DFT results

- RhSbTe₄ (space group #10): r2SCAN+rVV10 permittivity at 633 nm (ε1) -1.7, permittivity at 633 nm (ε2) 33
- rhombohedral GaF₃(10-14) deposited on orthorhombic P₂O₅(100): r2SCAN+rVV10 work of separation 0.625 J/m², shortest distance across 1.97 Å, interface dipole 1.35 eV